Calculated properties

Compound & Symmetry & Functional & Result \\
\hline
La$_3$Pd$_2$AgIn$_3$ & P$\bar{6}$2m, no. 189 & DFT (r2SCAN) & number of electrons in occupied 4d states per Ag atom 9.7; occupied Ag 4d band center relative to the Fermi level -5.31 eV; number of electrons in occupied 5s states per In atom 1.2; occupied In 5s band center relative to the Fermi level -5.43 eV; number of electrons in occupied 5p states per In atom 2.1; occupied In 5p band center relative to the Fermi level -1.93 eV \\
Bi$_3$As & R3m, no. 160 & r2SCAN+rVV10 & number of electrons in occupied 4p states per As atom 3.5; occupied As 4p band center relative to the Fermi level -2.91 eV \\
Ti$_8$Cu$_3$Ag & P4/mmm, no. 123 & DFT (r2SCAN) & number of electrons in occupied 3d states per Ti atom 3.0; occupied Ti 3d band center relative to the Fermi level -1.43 eV; number of electrons in occupied 3d states per Cu atom 9.7; occupied Cu 3d band center relative to the Fermi level -3.56 eV; number of electrons in occupied 4d states per Ag atom 9.7; occupied Ag 4d band center relative to the Fermi level -5.39 eV \\
NiTcO$_5$ & C2/c, no. 15 & r2SCAN+U & number of electrons in occupied 3d states per Ni atom 8.1; DOS-weighted average of E − E$_{VBM}$ over occupied Ni 3d states -3.33 eV; number of electrons in occupied 4d states per Tc atom 4.2; DOS-weighted average of E − E$_{VBM}$ over occupied Tc 4d states -6.18 eV; number of electrons in occupied 2p states per O atom 4.7; DOS-weighted average of E − E$_{VBM}$ over occupied O 2p states -3.68 eV \\
FePt$_2$Ag & R$\bar{3}$m, no. 166 & DFT (r2SCAN) & number of electrons in occupied 3d states per Fe atom 6.5; occupied Fe 3d band center relative to the Fermi level -3.46 eV; number of electrons in occupied 5d states per Pt atom 9.0; occupied Pt 5d band center relative to the Fermi level -3.57 eV; number of electrons in occupied 4d states per Ag atom 9.9; occupied Ag 4d band center relative to the Fermi level -4.81 eV \\
Au$_6$InAl & C2/m, no. 12 & DFT (r2SCAN) & number of electrons in occupied 5d states per Au atom 9.7; occupied Au 5d band center relative to the Fermi level -4.71 eV; number of electrons in occupied 5s states per In atom 1.3; occupied In 5s band center relative to the Fermi level -5.92 eV; number of electrons in occupied 5p states per In atom 2.3; occupied In 5p band center relative to the Fermi level -4.32 eV \\
CsAg$_3$Br$_6$ & P1, no. 1 & r2SCAN+rVV10 & number of electrons in occupied 5p states per Cs atom 6.0; occupied Cs 5p band center relative to the Fermi level -7.11 eV; number of electrons in occupied 4d states per Ag atom 9.7; occupied Ag 4d band center relative to the Fermi level -3.16 eV; number of electrons in occupied 4p states per Br atom 5.5; occupied Br 4p band center relative to the Fermi level -2.22 eV \\
RbFePaO4 & Imma & r2SCAN+U & number of electrons in occupied 5f states per Pa atom 1.6; DOS-weighted average of E − E$_{VBM}$ over occupied Pa 5f states -2.02 eV; number of electrons in occupied 2p states per O atom 4.8; DOS-weighted average of E − E$_{VBM}$ over occupied O 2p states -2.56 eV \\